Computed values

When Sc4SiGeO10 (I-4m2, No. 119) is calculated with r2SCAN, the unit-cell volume is 411.7 Å³ and the number of formula units Z is 2.

When the barium titanium oxide BaTi5O11 (P21/c, No. 14) is calculated with PBE0, the conventional cell volume (68 atoms) is 801.0 Å³ and the volume per atom is 11.78 Å³.

We ran PBEsol on In2Al2NP2As (Pm, No. 6) and found that its volume of the unit cell (8 atoms) is 163.0 Å³ and its volume per atom is 20.38 Å³.

We ran PBE on HgPb2S2Te (P3m1, No. 156) and found that its unit cell volume is 201.3 Å³ and its number of atoms in the cell is 6.

When SnZnNi3FeTi2 (R3m, No. 160) is calculated with r2SCAN, the cell volume (hexagonal axes) is 319.0 Å³, the number of formula units Z is 3 and the volume per atom is 13.29 Å³.

We ran r2SCAN+SOC on the Zr-Pt-Pd-Al compound Zr3PtPd2Al3 (P-62m, No. 189) and found that its unit cell volume is 159.5 Å³, its number of formula units Z is 1 and its volume per atom is 17.72 Å³.

When the palladium indium tin selenide Pd3InSnSe2 (R-3m, No. 166) is calculated with r2SCAN+rVV10, the cell volume (hexagonal axes) is 411.4 Å³ and the number of formula units Z is 3.

We ran AM05 on SrMgCu2Zn2 (P-3m1) and found that its cell volume V (Z = 1) is 114.2 Å³.